[DFT-r2SCAN] Nb2Ni2In in P4/mbm: unit-cell volume (10 atoms) = 154.4 Å³
[DFT-r2SCAN] Li2HfAl in No. 216: volume of the unit cell (Z = 4) = 279.7 Å³